DFT results

With r²SCAN+rVV10, we obtain for Pb(BF$_4$)$_2$ (C2, no. 5) a formation energy of -2.99 eV/atom. With r²SCAN, harmonic, we obtain for Li$_3$OF (R$\bar{3}$m, no. 166) a lowest optical phonon at Γ (negative if imaginary) by r2SCAN of 94 cm⁻¹, a highest phonon at Γ without the LO shift by r2SCAN of 666 cm⁻¹, a lowest phonon among the waves that double the cell (negative if imaginary) by r2SCAN of 70 cm⁻¹, a most imaginary phonon (negative, or 0 if there is none) by r2SCAN of -51 cm⁻¹ and a top of the phonon spectrum by r2SCAN of 726 cm⁻¹. With r2SCAN, we obtain for Ba$_2$BiScO$_6$ (Fm$\bar{3}$m, no. 225) a volume of 14.7 Å³/atom. With r2SCAN, we obtain for KAuF6 (R-3) a hole self-trapping energy of 0.59 eV and a depth of the self-trapped hole's level of 1.53 eV. Calculations on GdRe$_4$Si$_2$ (P4$_2$/mnm, no. 136) with r2SCAN (remark: the magnetic order is undecided) yield a largest atomic moment of 7.05 μB, a magnetisation of 0.00 T, a size of the spin polarisation at Fermi level of 0.0 % and a lead of parallel spins over the best other order of -1 meV per magnetic atom. With r2SCAN, we obtain for AgZn$_2$InS$_4$ (I$\bar{4}$2m, no. 121) a net magnetic moment of 0.00 μB/atom. With r2SCAN, we obtain for ZrRuAs (P$\bar{6}$2m, no. 189) a lowest optical vibration at Γ of -26 cm⁻¹ and a highest vibration at Γ, without the longitudinal shift of 261 cm⁻¹. Calculations on RbPO2F2 (Pnma) with r2SCAN yield a density of 3.08 g/cm³, an energy above competing phases of -1 meV/atom and a cohesive energy of 4.64 eV/atom. With r²SCAN+rVV10, we obtain for Sn2OClF (Cmme) a formation energy of -1.67 eV/atom. Calculations on Hf$_2$Re$_3$Os (P6$_3$/mmc, no. 194) with r2SCAN yield a shear modulus of 82 GPa and a Young's modulus of 225 GPa. Calculations on NaAcO$_2$ (R$\bar{3}$m, no. 166) with r2SCAN yield a volume of 16.9 Å³/atom. With r²SCAN+rVV10, we obtain for Rb$_2$NiCl$_6$ (Fm$\bar{3}$m, no. 225) a density of 3.26 g/cm³, an energy above competing phases of -10 meV/atom and a cohesive energy of 3.11 eV/atom.